Simulation summary

r2SCAN+U run on CrTiAsO6 in #163 finished: total magnetic moment per formula unit = 0.00 μB